Calculated properties

crystal & space group & functional & result \\
\hline
BeAl$_6$O$_{10}$ & No. 14 & r2SCAN meta-GGA & unit cell volume 1178 Å³; number of atoms in the cell 136 \\
wurtzite BP & No. 186 & PET-OMAD-S (machine-learned potential) & unit cell volume 46.23 Å³; number of atoms in the cell 4 \\
CuMnF$_4$ & No. 12 & HSE06 hybrid DFT & unit cell volume (12 atoms) 150.4 Å³ \\
Fe$_3$Pt & No. 223 & BEEF-vdW & unit cell volume (Z = 2) 107.8 Å³ \\
SrCu$_2$As$_2$ & No. 139 & r2SCAN meta-GGA & unit cell volume 189.5 Å³; number of atoms in the cell 10 \\
SnSi$_3$ & No. 59 & r2SCAN meta-GGA & unit cell volume 187.3 Å³; number of formula units Z 2 \\
ordered Sc$_{0.6}$In$_{0.4}$N & No. 139 & r2SCAN meta-GGA & unit cell volume 239.8 Å³; number of atoms in the cell 20; volume per atom 11.99 Å³ \\
GaAl2As3 & Imm2 & DFT (PBEsol) & unit cell volume 274.4 Å³; number of atoms in the cell 12 \\
FeSe$_2$ & No. 122 & r2SCAN meta-GGA & unit cell volume (12 atoms) 296.9 Å³ \\
Mn2BO4 & P21/c & PBE+U & unit cell volume (28 atoms) 301.0 Å³; volume per atom 10.75 Å³ \\
Mg2Sc2InGaC4 & I-42m & DFT (PBEsol) & unit cell volume (20 atoms) 302.7 Å³; volume per atom 15.14 Å³ \\
TiNbGe$_2$Si$_2$ & No. 5 & DFT (PBEsol) & unit cell volume 178.6 Å³; number of formula units Z 2; volume per atom 14.88 Å³ \\
Nb$_3$S$_4$ & No. 164 & r²SCAN+D3(BJ) & unit cell volume 118.5 Å³; number of atoms in the cell 7; volume per atom 16.92 Å³ \\
Fe$_4$Co$_3$Ni & No. 65 & MEAM (force field) & unit cell volume 185.7 Å³; number of formula units Z 2; volume per atom 11.61 Å³ \\
GeSiO$_4$ & No. 187 & r2SCAN meta-GGA & unit cell volume 224.4 Å³; number of formula units Z 2 \\
elpasolite Cs2KScCl6 & Fm-3m & PET-OMat-S (machine-learned potential) & unit cell volume 1357 Å³; number of formula units Z 4; volume per atom 33.94 Å³ \\